1. phosphoryl nitride (Cc, No. 9): DFT-r2SCAN cell volume (12 atoms) 150.6 Å³, volume per atom 12.55 Å³
2. B2 NiMn (Pm-3m, No. 221): PET-OMat-S (machine-learned potential) unit cell volume (Z = 1) 24.70 Å³
3. thorium oxide telluride (P4/nmm, No. 129): r2SCANh conventional cell volume (Z = 2) 146.1 Å³
4. C15 SrPd2: DFT-r2SCAN volume of the conventional unit cell (24 atoms) 485.0 Å³
5. magnesium metasilicate (P2_1/c, No. 14): DFT-r2SCAN volume of the unit cell (Z = 4) 220.4 Å³, volume per atom 11.02 Å³
6. AgHgAsO4 (Fdd2, No. 43): r2SCAN+rVV10 unit cell volume 767.2 Å³, number of atoms in the cell 56
7. NaBrCl2 (R-3m, No. 166): DFT (LDA) cell volume (hexagonal axes) 285.9 Å³, number of formula units Z 3
8. Ag2ZnGeSe2Te2 (C2, No. 5): BEEF-vdW unit-cell volume 469.6 Å³, number of atoms in the cell 16
9. Ta2MoW2CrN6 (C2/m): DFT-r2SCAN unit cell volume (Z = 2) 240.9 Å³, volume per atom 10.04 Å³
10. anti-ThCr2Si2-type La2BiO2: HSE12s volume of the conventional unit cell (Z = 2) 235.7 Å³
11. Ca4ZnInS4 (I4/mmm, No. 139): r2SCAN+rVV10 cell volume V 489.8 Å³, number of formula units Z 2
12. SnCN2 (R-3m, No. 166): PET-OMAD-S (machine-learned potential) unit cell volume (hexagonal axes) 193.8 Å³, number of formula units Z 3
13. Cd2In2Se5 (C2): r2SCAN+rVV10 cell volume V 512.5 Å³, number of atoms in the cell 18
14. YSc2AlN4 (Cm, No. 8): DFT-PBEsol unit-cell volume (32 atoms) 361.1 Å³, volume per atom 11.28 Å³
15. KFe(HAsO4)(H2AsO4)2·H2O (Pc, No. 7): r2SCAN+U+rVV10 cell volume V 551.5 Å³, number of formula units Z 2
16. orthophosphoric acid (P2_1/c, No. 14): PET-MAD (a learned potential that was trained on r2SCAN), at its own relaxed structure and not DFT's volume of the unit cell 321.0 Å³, number of formula units Z 4
17. MgZnSe2 (P-4m2, No. 115): DFT-PBEsol cell volume 96.96 Å³, number of formula units Z 1
18. Ir4NiCu5 (P3m1, No. 156): DFT-PBEsol conventional cell volume 126.7 Å³, number of formula units Z 1, volume per atom 12.67 Å³
19. inverse spinel nickel gallium oxide (Imma, No. 74): r2SCAN+U volume of the conventional unit cell 282.5 Å³, number of formula units Z 4, volume per atom 10.09 Å³
20. SrIn2P2 (P63/mmc): DFT-r2SCAN unit cell volume 264.1 Å³, number of formula units Z 2, volume per atom 26.41 Å³
21. HfW2S8 (P-3m1): rev-vdW-DF2 volume of the conventional unit cell (Z = 1) 275.5 Å³
22. Sr2GeO2S2 (C2/m, No. 12): MACE-MPA-0 (machine-learned potential) unit-cell volume 262.5 Å³, number of atoms in the cell 14
23. NiCu2In4 (R-3m, No. 166): SevenNet-0 (machine-learned potential) cell volume V (hexagonal axes) 414.0 Å³, number of atoms in the cell 21, volume per atom 19.71 Å³
24. WC-type tantalum(IV) carbide (P-6m2, No. 187): DFT-PBE unit cell volume 23.03 Å³, number of atoms in the cell 2, volume per atom 11.51 Å³
25. spinel cobaltosic oxide: DFT-PBE (remark: doubtful) conventional cell volume 518.4 Å³, number of atoms in the cell 56
26. Cr2VMoO8 (Imm2, No. 44): r2SCAN+U unit-cell volume 245.8 Å³, number of atoms in the cell 24, volume per atom 10.24 Å³
27. ScGa3O6 (R3, No. 146): DFT-PBEsol unit cell volume (hexagonal axes, 30 atoms) 309.8 Å³
28. Ni3PtPd3Al (C2/c, No. 15): EAM (force field) unit cell volume 433.9 Å³, number of atoms in the cell 32, volume per atom 13.56 Å³
29. Mg2Ti3SnO10 (Cm): rigid-ion Morse (force field) volume of the conventional unit cell (32 atoms) 382.9 Å³
30. YSc3Ga2 (Immm, No. 71): DFT-r2SCAN unit cell volume (24 atoms) 550.8 Å³
31. Rb2Cu2TiS4 (P4_2/mcm, No. 132): DFT-r2SCAN cell volume V 415.6 Å³, number of formula units Z 2
32. Ag3TaS3Te (R3m, No. 160): BEEF-vdW unit cell volume (hexagonal axes) 734.0 Å³, number of formula units Z 3